According to DFT-r2SCAN, ordered LiI<sub>0.5</sub>Br<sub>0.5</sub> (P4/mmm, No. 123) (remark: doubtful: it includes the strain energy of another functional's geometry) has a ΔE<sub>mix</sub> vs. Fm-3m LiBr and Fm-3m LiI of 27.43 meV per atom.
At the PET-OMAD-S (machine-learned potential) level, ordered LiI<sub>0.75</sub>Br<sub>0.25</sub> (Pm-3m, No. 221) (remark: doubtful: the cell and its end members may not have kept one structure) shows a ΔE<sub>mix</sub> vs. Fm-3m LiBr and Fm-3m LiI of 18.28 meV per atom.